First-principles data

* CuGaSeS (Cc): vdW-DF3-opt2 (remark: doubtful: it includes the strain energy of another functional's geometry) energy of mixing from CuGaSe2 and CuGaS2 in the I-42d structure 4.360 meV/atom